First-principles data

When Cr5VTa4 in P4/mmm, no. 123 is calculated with r2SCAN+rVV10, the unit cell volume (Z = 1) is 140.7 Å³.
We ran PBEsol on rubidium hexabromoantimonate(IV) (Rb2SbBr6) in Fm-3m, no. 225 and found that its unit cell volume is 1196 Å³ and its number of formula units Z is 4.
When MoBaO3 in P21/m, no. 11 is calculated with r2SCAN+U, the unit cell volume (30 atoms) is 423.3 Å³.
We ran r2SCAN+D3(BJ) on Ge3As2P in C2/m, no. 12 and found that its unit cell volume (24 atoms) is 544.7 Å³.